B2 O6 Pt1 Sr1 (R-3); r2SCAN (remark: without LO-TO splitting); highest optical phonon frequency at Γ: 1276 1/cm